Calculations on berthierite (FeSb$_2$S$_4$) with r²SCAN yield a density of 4.54 g/cm³, an energy above competing phases of 37 meV/atom and a cohesive energy of 3.42 eV/atom. When FeSb2S4 (Pnma) is measured, the density is 4.64 g/cm³ (berthierite). With r²SCAN, we obtain for Ba$_4$Ce$_2$O$_7$ [No. 64] a density of 5.69 g/cm³, an energy above competing phases of 60 meV/atom and a cohesive energy of 5.83 eV/atom. Calculations on melt-quenched amorphous Ta$_{0.5}$Zr$_{0.3}$La$_{0.2}$O$_{2.15}$ with r2SCAN+rVV10 (remark: a learned potential made the glass) yield a density of 6.99 g/cm³. With r2SCAN+rVV10, we obtain for Rb$_2$In$_2$As$_2$O [No. 12] a density of 4.98 g/cm³, an energy above competing phases of -20 meV/atom and a cohesive energy of 3.20 eV/atom.